Computed values

C5Re3W2 (P-6m2, no. 187) by r2SCAN => mass per unit volume 16.16 g/cm3, cohesive energy E_c 7.62 eV/atom, electronic density of states at the Fermi level N(E_F) 0.31 per eV per atom
AlFe2Sn (P4/nmm, no. 129) by r2SCAN => mass per unit volume 6.53 g/cm3, energy above the convex hull of competing phases 76 meV per atom, cohesive energy E_c 4.14 eV/atom, electronic density of states at the Fermi level N(E_F) 0.44 per eV per atom
F7HfKMg (Cmcm, no. 63) by r2SCAN+rVV10 => mass per unit volume 4.62 g/cm3, energy above the convex hull of competing phases 15 meV per atom, cohesive energy E_c 5.44 eV/atom
AlNi3O6 (P-3m1, no. 164) by r2SCAN+U => mass per unit volume 5.02 g/cm3
NiO6Sb2 (P4_2/mnm, no. 136) by r2SCAN+U => mass per unit volume 6.58 g/cm3, energy above the convex hull of competing phases -163 meV per atom
BaO6PrSbSr (F-43m, no. 216) by r2SCAN => mass per unit volume 6.12 g/cm3, energy above the convex hull of competing phases 54 meV per atom
Ca2Ni2Rh (Immm, no. 71) by r2SCAN => mass per unit volume 5.44 g/cm3, energy above the convex hull of competing phases 29 meV per atom, cohesive energy E_c 4.02 eV/atom, electronic density of states at the Fermi level N(E_F) 0.42 per eV per atom
Ba5O14Ta4 (Amm2, no. 38) by r2SCAN => mass per unit volume 7.63 g/cm3, energy above the convex hull of competing phases 65 meV per atom, cohesive energy E_c 6.73 eV/atom, electronic density of states at the Fermi level N(E_F) 0.27 per eV per atom
Ca3TaN3 (Cmcm) by r2SCAN => mass per unit volume 4.772 g/cm3, mean nearest-neighbour distance 2.158 angstrom, lattice parameter along the a axis 8.744 angstrom, b lattice parameter 10.64 angstrom, c-axis length 5.137 angstrom, average nearest-neighbor distance at the 3-coordinate Ta site 1.941 angstrom
TiW2Si6 (C222) by r2SCAN => mass per unit volume 7.98 g/cm3, energy above the convex hull of competing phases 30 meV per atom, cohesive energy E_c 5.76 eV/atom, electronic density of states at the Fermi level N(E_F) 0.32 per eV per atom
Th2Ge3Te (Ama2) by r2SCAN => mass per unit volume 8.77 g/cm3, cohesive energy E_c 5.20 eV/atom, electronic density of states at the Fermi level N(E_F) 0.148 per eV per atom
glassy Ge26Se38Te36 by r2SCAN+rVV10 (remark: a learned potential made the glass) => dens. 4.77 g/cm3
glassy B0.39Si0.36P0.25O1.93 by r2SCAN+rVV10 (remark: a learned potential made the glass) => mass density ρ_m 2.255 g/cm3, modulus of elasticity 48.836 GPa, mean cation coordination number 3.709, average bond distance 1.517 angstrom, formation energy relative to the pure elements -2.594 eV/atom
glassy As33Te67 by r2SCAN+rVV10 (remark: a learned potential made the glass) => dens. 5.45 g/cm3
CrMnMoTi (F-43m, no. 216) by r2SCAN => mass per unit volume 7.78 g/cm3
glassy Ge36Sb32Te32 by r2SCAN+rVV10 (remark: a learned potential made the glass) => dens. 5.68 g/cm3
BaCaO2 (Pnma, no. 62) by r2SCAN => mass per unit volume 4.94 g/cm3, energy above the convex hull of competing phases 59 meV per atom, cohesive energy E_c 5.38 eV/atom
GaIn6N6Sb (R3m, no. 160) by r2SCAN => mass per unit volume 6.590 g/cm3, mean nearest-neighbour distance 2.175 angstrom, lattice parameter along the a axis 3.453 angstrom, c-axis length 70.61 angstrom, average nearest-neighbor distance at the 4-coordinate N site 2.139 angstrom
O7WZr2 (C2, no. 5) by r2SCAN+rVV10 => mass per unit volume 6.42 g/cm3, energy above the convex hull of competing phases 68 meV per atom, cohesive energy E_c 7.18 eV/atom
B8HfNb4Ta (C2/m, no. 12) by r2SCAN => mass per unit volume 9.180 g/cm3, mean nearest-neighbour distance 2.080 angstrom, lattice parameter along the a axis 4.581 angstrom, b lattice parameter 14.11 angstrom, c-axis length 4.582 angstrom, ∠(a, c) of the conventional cell 93.20 degrees
NaLa2RuO6 (P21/c) by r2SCAN => mass per unit volume 6.20 g/cm3, energy above the convex hull of competing phases -39 meV per atom, cohesive energy E_c 5.87 eV/atom
Al4MgSc5 (P4/mmm, no. 123) by r2SCAN => mass per unit volume 2.98 g/cm3, energy above the convex hull of competing phases 20 meV per atom, cohesive energy E_c 4.01 eV/atom, electronic density of states at the Fermi level N(E_F) 0.48 per eV per atom
amorphous Si15Ge12Se73 by r2SCAN+rVV10 (remark: a learned potential made the glass) => mass density ρ_m 3.828 g/cm3, modulus of elasticity 13.833 GPa, average coordination number Z 2.543, average bond distance 2.334 angstrom, formation energy relative to the pure elements -0.252 eV/atom
glassy Ta0.52Bi0.35Ge0.13O2.085 by r2SCAN+rVV10 (remark: a learned potential made the glass) => dens. 7.63 g/cm3
Hf3O8Sn2 (Pc, no. 7) by r2SCAN => mass per unit volume 8.20 g/cm3, energy above the convex hull of competing phases 36 meV per atom, cohesive energy E_c 6.75 eV/atom
AsBeIZn (Cc, no. 9) by r2SCAN+rVV10 => mass per unit volume 4.86 g/cm3, energy above the convex hull of competing phases 49 meV per atom, cohesive energy E_c 2.85 eV/atom
Bi4Sn3Sr3 (R-3m, no. 166), no spin by r2SCAN => mass per unit volume 6.65 g/cm3, cohesive energy E_c 2.81 eV/atom, electronic density of states at the Fermi level N(E_F) 0.702 per eV per atom
IrSb2Ta9 (P4_2/mmc, no. 131) by r2SCAN+rVV10 => mass per unit volume 16.07 g/cm3, energy above the convex hull of competing phases 72 meV per atom, cohesive energy E_c 7.59 eV/atom, electronic density of states at the Fermi level N(E_F) 0.80 per eV per atom
GeMoO5 (P4/nmm) by r2SCAN+rVV10 => mass per unit volume 4.62 g/cm3, energy above the convex hull of competing phases 130 meV per atom, cohesive energy E_c 5.35 eV/atom
NaCl-type CaTe by r2SCAN => mass per unit volume 4.28 g/cm3, cohesive energy E_c 4.10 eV/atom; vs lab value: density = 4.33 g/cm³ (B1), cohesive energy = 662 kJ/mol (heats of formation)
amorphous Al77Hf17Sr6 oxide by r2SCAN+rVV10 (remark: a learned potential made the glass) => dens. 4.66 g/cm3
amorphous Sn80Zn20 oxide by r2SCAN+rVV10 (remark: a learned potential made the glass) => dens. 6.49 g/cm3